Computed values

PdMn₇ [Fm-3m]; GGA-PBEsol; wavenumber of the lowest-lying optical phonon at the Brillouin zone centre (negative if imaginary) 134.8 cm⁻¹
GaAlNP [P3m1]; SCAN+rVV10; V/N 15.4 Å³ per atom
Ca₂Ir₂ZnSn₃ [Cm]; r²SCAN; stiffness coefficient c11 104 GPa; stiffness coefficient c12 45.3 GPa; stiffness coefficient c13 42.8 GPa; stiffness coefficient c22 152 GPa; stiffness coefficient c23 83.8 GPa; stiffness coefficient c33 109 GPa
Li₂HgSiSSe₃ [Cm]; MACE-MPA-0 (machine-learned potential); K_0 32 GPa